Computed values

formula; symmetry; system; functional; remark; ΔEf(q = +2) with the Fermi energy at the VBM [eV]; ΔEf(q = 0) with the Fermi energy at the VBM [eV]; ΔEf(q = -2) with the Fermi energy at the VBM [eV]
Ge4TeSe3; Pmn21, orthorhombic; selenium vacancy, Wyckoff position 2a at (0, 0.76, 0.03), chemical potentials most favourable to the defect; r2SCAN+rVV10 with HSE06 band edges; "further charges may be stable; By its imaginary polar vibration the perfect crystal would distort at 0 K, and these numbers are for the undistorted form"; 1.27; 1.52; 1.69